Calculated properties

compound	space group	case	theory	remark	result
In3GaO6	No. 148	Mg-for-In substitution	r²SCAN with HSE06 band edges	further charges may be stable	transition level above valence band (0/-1) 1.05 eV; transition level below conduction band (0/-1) 1.95 eV
RbAlSi3O8	No. 2	(100) face	r2SCAN meta-GGA	-	surface ionization energy 5.95 eV
TiMn2B2	No. 139	-	r2SCAN meta-GGA	-	field gradient Vzz (Ti) -3.98 ×10²¹ V/m²; field gradient's asymmetry (Ti) 0.00; quadrupole coupling size (Ti) 23.8 MHz; highest NQR line (Ti) 5.10 MHz; field gradient Vzz (Mn) 4.46 ×10²¹ V/m²; field gradient's asymmetry (Mn) 0.00
hafnium titanate	No. 2	-	r2SCAN meta-GGA	-	cohesive energy with spin-orbit coupling 7.22 eV/atom
InGe	No. 11	-	r2SCAN meta-GGA	-	density 6.18 g/cm³; cohesive energy 3.12 eV/atom; states at Fermi level 0.25 per eV per atom
CuInSn4	No. 15	-	r2SCAN meta-GGA	-	width of hyperbolic range 0.00 eV; mean interband ε2 from 800 to 2500 nm 94
BaCa2(AsO4)2	No. 148	p-type conduction	HSE06+SOC	The holes are so heavy that they may hop rather than move in bands, which the calculation assumes	highest power factor over relaxation time (300 K) 14 ×10¹⁰ W/(m K² s); highest power factor over relaxation time (600 K) 14 ×10¹⁰ W/(m K² s); highest power factor over relaxation time (900 K) 13 ×10¹⁰ W/(m K² s)
CoAl/β-Ga2O3(010) metal-semiconductor junction	-	-	r2SCAN meta-GGA	-	interface energy 1.04 J/m²
Y4RhIn12	No. 229	-	r2SCAN meta-GGA	-	field gradient Vzz (Y) 3.40 ×10²¹ V/m²; field gradient's asymmetry (Y) 0.00; field gradient Vzz (Rh) 0.00 ×10²¹ V/m²
FeSn2	Fddd	-	r2SCAN meta-GGA	-	plasma frequency 4.73 eV; rms Fermi velocity 6.41 ×10⁵ m/s; resistivity times mean free path 16.8 ×10⁻¹⁶ Ω m²; lowest plasma frequency 4.41 eV; highest plasma frequency 4.93 eV; resistivity times mean free path along best axis 15.1 ×10⁻¹⁶ Ω m²
ScCo2SiB	No. 107	-	r2SCAN meta-GGA	-	mean Bader basin volume (Sc) 9.9 Å³; mean Bader basin volume (Co) 12.3 Å³; mean Bader basin volume (Si) 13.3 Å³; mean Bader basin volume (B) 10.3 Å³
Ti4ZnPN2	No. 187	-	r2SCAN meta-GGA	-	resistivity times mean free path along worst axis 32.0 ×10⁻¹⁶ Ω m²